indium(III) molybdate (space group R$\bar{3}$c) by r2SCAN+rVV10 -> magnetization M 0.00 Bohr magnetons per atom
RhRuTaO6 (space group P42nm) by r²SCAN -> magnetization M 0.00 Bohr magnetons per atom
La$_8$Ni$_2$Ru (space group C2/m) by r²SCAN -> magnetization M 0.09 Bohr magnetons per atom
Sr2HfTiO6 (space group I4/m) by r2SCAN+rVV10 -> magnetization M 0.00 Bohr magnetons per atom
MnAl$_2$TeO$_8$ (space group Cmmm) by r2SCAN+U -> magnetization M 0.00 Bohr magnetons per atom
LiBiS2 (space group R-3m) by r2SCAN+rVV10 -> magnetization M 0.00 Bohr magnetons per atom
Fe$_2$MnPd (space group Cmmm) by PBEsol+SOC (remark: not the ground state) -> magnetization M 2.04 Bohr magnetons per atom
PrScSi (space group I4/mmm) by PBEsol+SOC -> magnetization M 0.92 Bohr magnetons per atom
PbSn$_2$S$_6$ (space group P$\bar{3}$1m) by HSE06+D3 -> magnetization M 0.00 Bohr magnetons per atom
FeCo$_2$Ga$_4$ (space group I4/mmm) by PBEsol -> magnetization M 0.00 Bohr magnetons per atom
BaSrMnO$_4$ (space group I4mm) by mBJ -> magnetization M 0.00 Bohr magnetons per atom
GaSb$_3$O$_6$ (space group P$\bar{3}$) by r2SCAN+rVV10 -> magnetization M 0.00 Bohr magnetons per atom
Mn$_2$Br$_3$Cl (space group C2/m) by r2SCAN+U+rVV10 -> magnetization M 0.00 Bohr magnetons per atom
dicobalt silicide (space group Pnma) by r²SCAN -> magnetization M 0.51 Bohr magnetons per atom
Na$_4$NiCr$_3$Se$_8$ (space group R$\bar{3}$m) by r²SCAN -> magnetization M 0.50 Bohr magnetons per atom
Hf$_3$Si (space group P4$_2$/n) by r²SCAN -> magnetization M 0.00 Bohr magnetons per atom
Ba2AlTiTe5 (space group Cmc21) by r2SCAN+rVV10 -> magnetization M 0.11 Bohr magnetons per atom
Ti$_2$Nb$_3$Pd (space group P$\bar{1}$) by r²SCAN -> magnetization M 0.02 Bohr magnetons per atom
Ta$_4$Mo$_3$Cr (space group P4/mmm) by r²SCAN -> magnetization M 0.09 Bohr magnetons per atom
K$_2$ScAlV$_8$Si$_{15}$O$_{46}$ (space group P1) by r2SCAN+U+rVV10 (remark: the magnetic order is undecided) -> magnetization M 0.05 Bohr magnetons per atom
TlSrMoF$_6$ (space group P$\bar{3}$1c) by r2SCAN+U -> magnetization M 0.33 Bohr magnetons per atom
La$_6$CuAl (space group I4/mmm) by r²SCAN -> magnetization M 0.00 Bohr magnetons per atom
ThTl$_3$ (space group Pm$\bar{3}$m) by r²SCAN -> magnetization M 0.00 Bohr magnetons per atom
monoclinic VSnSe4 (space group C2/m), in the VPtSe4 lattice by HSE06 -> magnetization M 0.24 Bohr magnetons per atom
HfVSn$_2$S$_8$ (space group P3m1), +1% biaxial strain in (0001), no Poisson relaxation by HSE06+D3(BJ) -> magnetization M 0.08 Bohr magnetons per atom
Li$_2$CrVO$_4$ (space group P4$_1$22) by r2SCAN+U -> magnetization M 0.12 Bohr magnetons per atom
ZnVO3 (space group P-1) by HSE06 -> magnetization M 0.20 Bohr magnetons per atom
CsLiNpBr$_6$ (space group P$\bar{3}$1c) by r2SCAN+U -> magnetization M 0.33 Bohr magnetons per atom
NbFeRh$_2$ (space group P4/mmm) by r²SCAN -> magnetization M 0.67 Bohr magnetons per atom
MoRu3Co2 (space group P-6m2) by mBEEF -> magnetization M 0.55 Bohr magnetons per atom
copper(II) diselenite (space group C2/c) by HISS (remark: not the ground state) -> magnetization M 0.12 Bohr magnetons per atom
rock-salt SmS (space group Fm-3m), 4f electrons in the valence by B3LYP -> magnetization M 3.00 Bohr magnetons per atom